First-principles data

crystal  symmetry  case  functional  remark  result
Cr₂V  I4/mmm, no. 139  -  DFT (r2SCAN)  -  calculated band gap 0.00 eV
CoFe₂B₂  P2/m, no. 10  -  DFT (r2SCAN)  -  lattice constant a 2.905 Å; lattice constant b 2.909 Å; lattice constant c 5.451 Å; density 7.187 g/cm³; mean distance to the nearest neighbour 1.993 Å; mean distance from Co to its 2 nearest neighbours 2.129 Å
ordered Ta₀.₅Nb₀.₅Au  Cmm2, no. 35  (010)-oriented surface, 4.2 Å film  PBEsol+DMFT  -  largest lasting moment of a d shell in the paramagnet 0.126 μB; largest instantaneous moment of a d shell 1.761 μB; mass enhancement of the quasiparticles 1.052
Ti₃NbSb₂P₂  P3m1, no. 156  -  WC  -  density of states within about 0.2 eV of the Fermi level 0.431 states/eV per atom
BaBSe₃  P1, no. 1  -  SevenNet-0 (machine-learned potential)  without LO-TO splitting  highest zone-center phonon frequency 732 cm-1
Al₃CuLa  I4̄m2, no. 119  -  DFT (r2SCAN)  -  states at the Fermi level 0.29 per eV per atom
lithium niobate-type magnesium titanate  -  -  rSCAN  -  hole mass (harmonic mean over directions) 1.917 m_e
Sc3MgCo2  P4/mmm  -  DFT (r2SCAN)  -  largest atomic moment 1.32 μB; magnetisation 0.11 T; size of the spin polarisation at Fermi level 86.2 %; lead of parallel spins over the best other order 12 meV per magnetic atom
In₂RhRu  P4/mmm, no. 123  -  DFT (r2SCAN)  -  plasma frequency 4.94 eV; rms Fermi velocity 6.37 ×10⁵ m/s; resistivity times mean free path 13.9 ×10⁻¹⁶ Ω m²; lowest plasma frequency 4.77 eV; highest plasma frequency 5.02 eV; resistivity times mean free path along best axis 13.7 ×10⁻¹⁶ Ω m²
CoGa2GeO6  C2/c  -  r2SCAN+U  -  hole mass (along c) 9.0 m_e
ordered Ba₀.₅Sr₀.₅NiSn  Cm, no. 8  +1.5% biaxial strain in the (001) plane  DFT (r2SCAN)  doubtful  shortest distance from Ba to its first shell of neighbours 2.980 Å; longest distance from Ba to its first shell of neighbours 2.980 Å
LaMgSn6  P4/mmm  -  DFT (r2SCAN)  -  field gradient Vzz (La) 1.99 ×10²¹ V/m²; field gradient's asymmetry (La) 0.00; quadrupole coupling size (La) 9.92 MHz; highest NQR line (La) 2.13 MHz; field gradient Vzz (Mg) -0.50 ×10²¹ V/m²; field gradient's asymmetry (Mg) 0.00